Computed values

When Tl2CuFeO5 (#187) is calculated with r2SCAN meta-GGA, the total magnetic moment is 0.00 μB/formula unit.
We ran r2SCAN meta-GGA on Ba2MgPoO6 (#225) and found that its total spin moment is 0.00 μB/formula unit.
We ran r2SCAN+rVV10 on Sr3Hf2O7 (#68) and found that its net magnetic moment is 0.00 μB/formula unit.
We ran PBEsol+SOC on UCuAs2 (P4/nmm) (remark: other calculations of this phase find no net moment) and found that its magnetic moment is 1.66 μB/formula unit.